formula, space group, functional, result
Y2GeS, I41/amd, DFT-r2SCAN, Y-4d N(EF) per eV per Y atom 0.15; Ge-4s N(EF) per eV per Ge atom 0.001; Ge-4p N(EF) per eV per Ge atom 0.19; S-3p N(EF) per eV per S atom 0.031
TiAuGa2, P4/mmm, DFT-r2SCAN, Ti-3d N(EF) per eV per Ti atom 1.22; Au-5d N(EF) per eV per Au atom 0.15; Ga-4s N(EF) per eV per Ga atom 0.028; Ga-4p N(EF) per eV per Ga atom 0.16
TaPt8Zn2, C2/m, DFT-r2SCAN, Ta-5d N(EF) per eV per Ta atom 0.73; Pt-5d N(EF) per eV per Pt atom 0.70; Zn-3d N(EF) per eV per Zn atom 0.014
Cu5Zn2Ga2, C2/m, DFT-r2SCAN, Cu-3d N(EF) per eV per Cu atom 0.091; Zn-3d N(EF) per eV per Zn atom 0.009; Ga-4s N(EF) per eV per Ga atom 0.069; Ga-4p N(EF) per eV per Ga atom 0.43
Sr2Ag2Sn, C2/c, DFT-r2SCAN, Sr-4d N(EF) per eV per Sr atom 0.20; Ag-4d N(EF) per eV per Ag atom 0.014; Sn-5s N(EF) per eV per Sn atom 0.013; Sn-5p N(EF) per eV per Sn atom 0.12
SrNiPd2Ga4, R-3m, DFT-r2SCAN, Sr-4d N(EF) per eV per Sr atom 0.36; Ni-3d N(EF) per eV per Ni atom 0.46; Pd-4d N(EF) per eV per Pd atom 0.20; Ga-4s N(EF) per eV per Ga atom 0.053; Ga-4p N(EF) per eV per Ga atom 0.29
Ca13Mg2, P-1, DFT-r2SCAN, Ca-3d N(EF) per eV per Ca atom 0.88
In7Bi3, Cmmm, r2SCAN+rVV10, In-5s N(EF) per eV per In atom 0.14; In-5p N(EF) per eV per In atom 0.26; Bi-6s N(EF) per eV per Bi atom 0.048; Bi-6p N(EF) per eV per Bi atom 0.51
Y4C2F, Imma, DFT-r2SCAN, Y-4d N(EF) per eV per Y atom 0.62; C-2p N(EF) per eV per C atom 0.050; F-2p N(EF) per eV per F atom 0.023
ScCu4Ag, F-43m, DFT-r2SCAN, Sc-3d N(EF) per eV per Sc atom 1.13; Cu-3d N(EF) per eV per Cu atom 0.18; Ag-4d N(EF) per eV per Ag atom 0.025
Zr4SiTe2, I4/mcm, DFT-r2SCAN, Zr-4d N(EF) per eV per Zr atom 0.92; Si-3p N(EF) per eV per Si atom 0.027; Te-5s N(EF) per eV per Te atom 0.003; Te-5p N(EF) per eV per Te atom 0.10
La4OsRhCl2, P2/m, r2SCAN+rVV10, La-5d N(EF) per eV per La atom 0.54; La-4f N(EF) per eV per La atom 0.039; Os-5d N(EF) per eV per Os atom 0.079; Rh-4d N(EF) per eV per Rh atom 0.058; Cl-3p N(EF) per eV per Cl atom 0.038
Mo3Fe3C, Fd-3m, DFT-r2SCAN, Mo-4d N(EF) per eV per Mo atom 1.07; Fe-3d N(EF) per eV per Fe atom 0.58; C-2p N(EF) per eV per C atom 0.15
Bi7Sb, Cm, r2SCAN+rVV10, Bi-6s N(EF) per eV per Bi atom 0.009; Bi-6p N(EF) per eV per Bi atom 0.056; Sb-5s N(EF) per eV per Sb atom 0.008; Sb-5p N(EF) per eV per Sb atom 0.057
Zr2V4Ga3C3, C2/c, DFT-r2SCAN, Zr-4d N(EF) per eV per Zr atom 0.39; V-3d N(EF) per eV per V atom 0.99; Ga-4s N(EF) per eV per Ga atom 0.024; Ga-4p N(EF) per eV per Ga atom 0.10; C-2p N(EF) per eV per C atom 0.062
Ti3MoIr2, Cmmm, DFT-r2SCAN, Ti-3d N(EF) per eV per Ti atom 0.33; Mo-4d N(EF) per eV per Mo atom 0.30; Ir-5d N(EF) per eV per Ir atom 0.28
Tl5PaS4, C2/m, r2SCAN+rVV10, Tl-6s N(EF) per eV per Tl atom 0.036; Tl-6p N(EF) per eV per Tl atom 0.28; Pa-6d N(EF) per eV per Pa atom 0.079; Pa-5f N(EF) per eV per Pa atom 0.33; S-3p N(EF) per eV per S atom 0.034
NbMn4In, F-43m, DFT-r2SCAN, Nb-4d N(EF) per eV per Nb atom 0.97; Mn-3d N(EF) per eV per Mn atom 0.80; In-5s N(EF) per eV per In atom 0.034; In-5p N(EF) per eV per In atom 0.39
Sr2NiSi3, Pmm2, DFT-r2SCAN, Sr-4d N(EF) per eV per Sr atom 0.30; Ni-3d N(EF) per eV per Ni atom 0.51; Si-3p N(EF) per eV per Si atom 0.27
Ti4Nb4Ir, I4/mmm, DFT-r2SCAN, Ti-3d N(EF) per eV per Ti atom 1.38; Nb-4d N(EF) per eV per Nb atom 1.18; Ir-5d N(EF) per eV per Ir atom 0.40
NiPtGa, Pnma, DFT-r2SCAN, Ni-3d N(EF) per eV per Ni atom 0.75; Pt-5d N(EF) per eV per Pt atom 0.32; Ga-4s N(EF) per eV per Ga atom 0.054; Ga-4p N(EF) per eV per Ga atom 0.25
Mn2Zn, I4/mmm, DFT-r2SCAN, Mn-3d N(EF) per eV per Mn atom 0.61; Zn-3d N(EF) per eV per Zn atom 0.012
Ti2Rh3Pd3, Pmmm, DFT-r2SCAN, Ti-3d N(EF) per eV per Ti atom 0.42; Rh-4d N(EF) per eV per Rh atom 1.22; Pd-4d N(EF) per eV per Pd atom 0.69
Nb12IrGa3, Pmmm, DFT-r2SCAN, Nb-4d N(EF) per eV per Nb atom 1.07; Ir-5d N(EF) per eV per Ir atom 0.30; Ga-4s N(EF) per eV per Ga atom 0.038; Ga-4p N(EF) per eV per Ga atom 0.27